Computed values

We ran r2SCAN on monoclinic TaMn2Pt8 (No. 12) and found that its Ta 5d projected DOS at the Fermi level (states/eV per Ta atom) is 0.75, its Mn 3d projected DOS at the Fermi level (states/eV per Mn atom) is 0.31 and its Pt 5d projected DOS at the Fermi level (states/eV per Pt atom) is 0.64. We ran r2SCAN on orthorhombic ZrTaRh2 (No. 38) and found that its Zr 4d projected DOS at the Fermi level (states/eV per Zr atom) is 0.79, its Ta 5d projected DOS at the Fermi level (states/eV per Ta atom) is 0.94 and its Rh 4d projected DOS at the Fermi level (states/eV per Rh atom) is 0.33. We ran r2SCAN+rVV10 on rhombohedral Rb3Ce3CrSe8 (No. 166) and found that its Ce 5d projected DOS at the Fermi level (states/eV per Ce atom) is 0.010, its Ce 4f projected DOS at the Fermi level (states/eV per Ce atom) is 4.60, its Cr 3d projected DOS at the Fermi level (states/eV per Cr atom) is 0.006 and its Se 4p projected DOS at the Fermi level (states/eV per Se atom) is 0.003. We ran r2SCAN on trigonal NiCuSn2 (No. 164) and found that its Ni 3d projected DOS at the Fermi level (states/eV per Ni atom) is 0.44, its Cu 3d projected DOS at the Fermi level (states/eV per Cu atom) is 0.11, its Sn 5s projected DOS at the Fermi level (states/eV per Sn atom) is 0.055 and its Sn 5p projected DOS at the Fermi level (states/eV per Sn atom) is 0.36. We ran r2SCAN on Cr2Rh3Ir3 (P-6m2) and found that its Cr 3d projected DOS at the Fermi level (states/eV per Cr atom) is 0.99, its Rh 4d projected DOS at the Fermi level (states/eV per Rh atom) is 0.86 and its Ir 5d projected DOS at the Fermi level (states/eV per Ir atom) is 0.70. We ran r2SCAN on monoclinic Dy4Ni10Ga21 (No. 12) and found that its Dy 5d projected DOS at the Fermi level (states/eV per Dy atom) is 0.38, its Ni 3d projected DOS at the Fermi level (states/eV per Ni atom) is 0.33, its Ga 4s projected DOS at the Fermi level (states/eV per Ga atom) is 0.038 and its Ga 4p projected DOS at the Fermi level (states/eV per Ga atom) is 0.18. When orthorhombic Sc6FeCu5 (No. 71) is calculated with r2SCAN, the Sc 3d projected DOS at the Fermi level (states/eV per Sc atom) is 0.83, the Fe 3d projected DOS at the Fermi level (states/eV per Fe atom) is 0.79 and the Cu 3d projected DOS at the Fermi level (states/eV per Cu atom) is 0.13. We ran r2SCAN on hexagonal Mg10Zn3Ga3 (No. 189) and found that its Zn 3d projected DOS at the Fermi level (states/eV per Zn atom) is 0.005, its Ga 4s projected DOS at the Fermi level (states/eV per Ga atom) is 0.053 and its Ga 4p projected DOS at the Fermi level (states/eV per Ga atom) is 0.61.